DFT results

Compound  Space group  Theory  Remark  net magnetization [μB/atom]  measured
tetragonal Al₂WO₆ (aluminum tungsten oxide)  P4₂/mnm  r2SCAN+U  -  0.00  -
tetragonal Gd₂IrAl₄Ge₂ (gadolinium iridium aluminum germanide)  I4/mmm  r²SCAN  -  0.00  -
tetragonal Fe₂Ge₃ (iron germanide)  P-4c2  vdW-DF2  -  0.00  -
CaLaCuGaO5  Cm  r²SCAN  -  0.00  -
triclinic Cu₃MgV₄O₁₄ (copper magnesium vanadium oxide)  P1  r2SCAN+U+rVV10  the magnetic order is undecided  0.05  -
orthorhombic V₄O₉ (vanadium oxide)  Pnma  TM  -  0.15  -
ScFe4Be8  I4/mmm  r²SCAN  -  0.62  -
BaSiAs2  I-42d  HSE06+D3  -  0.00  -
TaVC2  R-3m  r²SCAN  -  0.00  -
rhombohedral Co₃BeSi₄ (cobalt beryllium silicide)  R3  r²SCAN  -  0.00  -
cubic Co₂FeAl intermetallic  Fm-3m  HISS  -  1.51  saturation moment per atom 1.38 μB
Pb₂Rh₂O₇ pyrochlore  -  SCAN  -  0.00  -